{"formula": "corundum-type Mg4Ta2O9", "xc": "r2SCAN", "self-trapping energy of the electron polaron [eV]": 0.65, "electron polaron level below the CBM [eV]": 1.94, "depth of the small electron polaron state localised on tantalum [eV]": 1.94}